Simulation summary

r²SCAN+rVV10 run on C₄H₅O₃F₃ (P1̄, triclinic) finished: stiffness matrix element C45 = -1.6 GPa, stiffness matrix element C46 = -0.4 GPa, stiffness matrix element C56 = 1.5 GPa
r²SCAN+U run on Zn₂Fe₃VO₈ (C2/m, monoclinic) finished: stiffness matrix element C44 = 65.9 GPa, stiffness matrix element C55 = 69.0 GPa, stiffness matrix element C66 = 70.6 GPa, stiffness matrix element C15 = -18.5 GPa, stiffness matrix element C25 = 22.4 GPa, stiffness matrix element C35 = -5.0 GPa
r2SCAN run on A15 V3Ga (Pm-3n) finished: stiffness matrix element C11 = 232 GPa, stiffness matrix element C12 = 88.1 GPa, stiffness matrix element C44 = 64.2 GPa
r2SCAN run on Li₃Y(BO₃)₂ (P2₁/c, monoclinic) finished: stiffness matrix element C44 = 45.4 GPa, stiffness matrix element C55 = 54.6 GPa, stiffness matrix element C66 = 44.3 GPa, stiffness matrix element C15 = -7.8 GPa, stiffness matrix element C25 = -1.5 GPa, stiffness matrix element C35 = -4.7 GPa
r2SCAN run on Sc₂Rh₃Al (Cmmm, orthorhombic) finished: stiffness matrix element C11 = 256 GPa, stiffness matrix element C12 = 133 GPa, stiffness matrix element C13 = 114 GPa, stiffness matrix element C22 = 259 GPa, stiffness matrix element C23 = 116 GPa, stiffness matrix element C33 = 263 GPa
r²SCAN+U run on vanadyl difluoride (VOF₂) (P1, triclinic) finished: stiffness matrix element C11 = 76.0 GPa, stiffness matrix element C12 = -29.1 GPa, stiffness matrix element C13 = 24.8 GPa, stiffness matrix element C22 = 79.5 GPa, stiffness matrix element C23 = 26.8 GPa, stiffness matrix element C33 = 130 GPa
r2SCAN run on PtCu₂Au (Cmmm, orthorhombic) finished: stiffness matrix element C11 = 287 GPa, stiffness matrix element C12 = 168 GPa, stiffness matrix element C13 = 133 GPa, stiffness matrix element C22 = 203 GPa, stiffness matrix element C23 = 170 GPa, stiffness matrix element C33 = 270 GPa
r2SCAN run on Sc₂CoNiGa (Imm2, orthorhombic) finished: stiffness matrix element C11 = 197 GPa, stiffness matrix element C12 = 86.6 GPa, stiffness matrix element C13 = 91.9 GPa, stiffness matrix element C22 = 160 GPa, stiffness matrix element C23 = 59.1 GPa, stiffness matrix element C33 = 223 GPa
r2SCAN run on MgCdS2 (Cm) finished: stiffness matrix element C46 = 6.9 GPa
r2SCAN run on Hf₄In₂CP (P3̄m1, trigonal) finished: stiffness matrix element C11 = 231 GPa, stiffness matrix element C12 = 69.1 GPa, stiffness matrix element C13 = 78.5 GPa, stiffness matrix element C33 = 216 GPa, stiffness matrix element C44 = 86.0 GPa, stiffness matrix element C14 = 7.1 GPa
r2SCAN run on Fe3Rh2Ir4 (C2/m) finished: stiffness matrix element C44 = 175 GPa, stiffness matrix element C55 = 112 GPa, stiffness matrix element C66 = 184 GPa, stiffness matrix element C15 = 32.4 GPa, stiffness matrix element C25 = 7.8 GPa, stiffness matrix element C35 = -40.3 GPa
r2SCAN run on LaMgPtAl (C2/m) finished: stiffness matrix element C46 = 8.5 GPa